First-principles data

[DFT-r2SCAN] Pd2Pt6In in P42/mnm: unscreened plasma energy of free electrons = 4.62 eV, plasmonic quality −ε1/ε2 at 633 nm = 0.82, sunlight absorbed by an opaque piece = 26 %, daylight through a 10 nm film = 22 %, width of hyperbolic range = 0.00 eV, mean interband ε2 from 800 to 2500 nm = 60
[DFT-r2SCAN] AuCaPd2 in P4/mmm, tetragonal: unscreened plasma energy of free electrons = 5.24 eV, least unscreened plasma energy over polarisations = 5.04 eV, lowest plasmon = 7.20 eV, interband onset = 0.56 eV, sunlight absorbed by an opaque piece = 47 %, daylight through a 10 nm film = 27 %